First-principles data

Crystal; Space group; System; Method; Remark; Result
tetragonal Li2SiN2; I-42d, tetragonal; -; r²SCAN; -; incompressibility 114 GPa
cubic Cu7Al; Fm-3m, cubic; -; r²SCAN; -; "dω/dP of the highest-frequency phonon 4.0 cm-1/GPa; mode gamma of the highest-energy phonon 1.95; minimum Grüneisen coefficient of vibrational modes with wavenumbers of at least 50 cm-1 1.5; elastic bulk modulus 156 GPa"
orthorhombic K2BeVSe4; Fddd, orthorhombic; -; r2SCAN+rVV10; -; "potassium 3p occupation number per atom 6.0; occupied K 3p band centre relative to E_F -14.55 eV; vanadium 3d occupation number per atom 3.7; occupied V 3d band centre relative to E_F -2.67 eV; selenium 4p occupation number per atom 4.7; occupied Se 4p band centre relative to E_F -3.04 eV"
orthorhombic Cs2Se2S; Cmc2_1, orthorhombic; -; r2SCAN+rVV10; -; "E above hull 32 meV per atom; cohesion energy 2.99 eV atom⁻¹; density ρ 4.14 g/cm3"
monoclinic Ca2Ir2Zn3; C2/m, monoclinic; -; r²SCAN; -; "imaginary part of the interband dielectric function at 3 eV 8.2; imaginary part of the interband dielectric function at 5 eV 5.1"
rhombohedral AgBiSe2; -; (10-11) surface plane, outermost layer half a plane of Bi, subsurface Se, from the bulk band edges; r²SCAN; -; surface EA 3.72 eV
rhombohedral Pd5Ag2; R-3m, rhombohedral; -; r²SCAN; -; volume 15.7 Å^3/atom
amorphous In2O3; -; lithium interstitial, average over sites, Fermi level at the valence band maximum, chemical potential of Li set to bcc metal; r²SCAN; "the same calculation in HSE06 failed its lab check; a learned potential made the glass"; E_f (q = +1) -4.03 eV